| compound | space group | method | remark | result |
|---|---|---|---|---|
| Tl4H4TeSe3 | P1, #1 | r2SCAN+D3(BJ) | - | unit cell volume (12 atoms) 321.3 Å³; volume per atom 26.78 Å³ |
| alpha-iron phosphate | P3121, #152 | optB88-vdW | not the ground state | volume of the unit cell 231.6 Å³; number of atoms in the cell 18; volume per atom 12.87 Å³ |
| Be4B (tetraberyllium boride) | P4/nmm, #129 | revTPSS | - | unit cell volume 78.00 Å³; number of formula units Z 2 |
| CrAsS4 | C2/m, #12 | PBE | - | conventional cell volume 596.2 Å³; number of formula units Z 4 |
| K2ZrCu2S4 (potassium zirconium copper sulfide) | C2/m, #12 | PBEsol | - | cell volume (Z = 2) 361.0 Å³ |
| LaCo3NiB4 | P2 | PBE | - | conventional cell volume 194.4 Å³; number of formula units Z 2 |
| Fe4PtPdNi2 | Cmmm | PBEsol | - | unit-cell volume (16 atoms) 193.3 Å³ |
| BeZnSi2P4 | Ama2 | PBEsol | - | unit cell volume (Z = 4) 567.9 Å³; volume per atom 17.75 Å³ |
| Ti2AuH2 (titanium gold hydride) | I4/mmm, #139 | LDA | - | volume of the conventional unit cell 104.3 Å³; number of formula units Z 2; volume per atom 10.43 Å³ |
| intermetallic Nb5Ru3 | Cmmm, #65 | PBEsol | - | conventional cell volume (16 atoms) 253.3 Å³ |
| CdTe (cadmium telluride) | Pnma, #62 | PBEsol | - | cell volume V 259.1 Å³; number of atoms in the cell 8 |
| Al4B3P7 | Imm2, #44 | PET-OMat-S (machine-learned potential) | - | cell volume V 464.5 Å³; number of formula units Z 2 |
| Pb6C5 | C2/m | MACE-MPA-0 (machine-learned potential) | - | cell volume (Z = 2) 408.5 Å³; volume per atom 18.57 Å³ |
| Fe2MoO6 (iron molybdenum oxide) | Cc, #9 | r2SCAN+U | - | volume of the conventional unit cell (36 atoms) 452.5 Å³ |
| rock-salt LaSe | Fm-3m | PET-OMATPES (a learned potential that was trained on r2SCAN), at its own relaxed structure and not DFT's | - | unit cell volume 226.6 Å³; number of formula units Z 4; volume per atom 28.33 Å³ |
| HfZrN (hafnium zirconium nitride) | Cmmm, #65 | PET-OMat-S (machine-learned potential) | - | volume of the unit cell 190.0 Å³; number of atoms in the cell 12 |